Crystal	Space group	Case	Method	Occupied surface-state energy referenced to the valence band top [eV]	Directionally averaged tensile surface stress [N/m]
Rh3Ca2O8 (100)	C2/m, monoclinic	top layer Ca, then 4 O	r2SCAN	0.17	-1.7
NaCl-type potassium hydride (210)	-	top layer half a plane of KH, then KH	r2SCAN	0.33	0.2